{"formula": "InVO3", "sg": "R3c, #161", "xc": "HSE06 hybrid DFT", "magnetic moment [μB/formula unit]": 2.0}